PET-OMat-S (machine-learned potential) gives A15 Mo3Ge [Pm-3n] a volume of the conventional unit cell (Z = 2) of 121.7 Å³ and a volume per atom of 15.21 Å³.

r²SCAN predicts that the In-Pb compound InPb [I4$_1$md] has a conventional cell volume of 239.7 Å³ and a number of atoms in the cell of 8.

r²SCAN+rVV10 gives the titanium tantalum selenide TiTaSe$_4$ [C2/m] a unit cell volume of 266.6 Å³ and a number of atoms in the cell of 12.

PBEsol predicts that the Ca-Hf-Ir compound CaHf$_2$Ir$_2$ [Fmmm] has a cell volume (Z = 4) of 430.5 Å³ and a volume per atom of 21.53 Å³.

r²SCAN-L gives the Re-Ga compound Re$_3$Ga [Fm$\bar{3}$m] a cell volume (16 atoms) of 234.7 Å³.

HISS gives the platinum vanadium germanide PtV$_2$Ge$_4$ [R$\bar{3}$m] (remark: doubtful) a unit cell volume (hexagonal axes, Z = 3) of 370.6 Å³.

r²SCAN predicts that the Pt-Au-Al compound PtAuAl$_4$ [P4/mmm] has a unit cell volume of 105.9 Å³ and a number of formula units Z of 1.

r²SCAN predicts that the cesium bismuth selenide Cs$_3$BiSe$_3$ [P2$_1$3] has a unit-cell volume (Z = 4) of 1233 Å³ and a volume per atom of 44.04 Å³.

r²SCAN+rVV10 gives Pb2BiInS5 [Cmc21] a unit cell volume (Z = 4) of 889.6 Å³ and a volume per atom of 24.71 Å³.

PBE predicts that wurtzite CdSe has a unit-cell volume (Z = 2) of 119.9 Å³.

rVV10 gives PtSSe [R$\bar{3}$m] a unit cell volume (hexagonal axes) of 379.4 Å³ and a number of atoms in the cell of 18.

SevenNet-0 (machine-learned potential) gives the cesium lead tin fluoride Cs$_2$PbSnF$_6$ [P4/mmm] a conventional cell volume (Z = 1) of 228.6 Å³.

r²SCAN gives the Ag-Cu compound Ag$_9$Cu [Pmmm] a unit cell volume of 167.6 Å³, a number of atoms in the cell of 10 and a volume per atom of 16.76 Å³.

r²SCAN gives ilmenite NbNaO$_3$ a volume of the unit cell (hexagonal axes, Z = 6) of 384.0 Å³.

vdW-DF3-opt2 gives Ga$_9$As$_7$S$_2$Cl$_2$ [Cmc2$_1$] a volume of the unit cell (Z = 4) of 1922 Å³.

PET-OMAD-S+D3(BJ) (machine-learned potential) gives CdTeMoO$_6$ [P$\bar{4}$2$_1$m] a unit cell volume of 242.5 Å³ and a number of atoms in the cell of 18.